Computed values

## hexagonal ScPdAs (P-62m)
DFT-r2SCAN results
reflectance (λ = 450 nm): 43 %
reflectance (λ = 550 nm): 51 %
reflectance (λ = 633 nm): 46 %
reflectance (λ = 650 nm): 46 %

## La2RhPd3In2 (P3m1)
DFT-r2SCAN results
ρλ along the worst axis: 26.8 ×10⁻¹⁶ Ω m²

## monoclinic NiWO$_{4}$ (C2/m)
r2SCAN+U results
constant-volume specific heat (Cv, 298 K): 0.361 kJ/(kg K)

## rhombohedral Hf$_{4}$Ti$_{4}$C$_{5}$ (R3m), P incorporated on the C sublattice (PC) (site 3 of 3), 1 in 10
PET-MAD-S 1.6 (machine-learned potential) results
substitution energy E$_{sub}$: -0.04 eV